According to HISS, TaPd2Ni (I4/mmm) has a conventional cell volume (8 atoms) of 112.0 Å³.
At the r2SCAN level, ZrSb (P2_13) shows a volume of the conventional unit cell of 182.6 Å³ and a number of formula units Z of 4.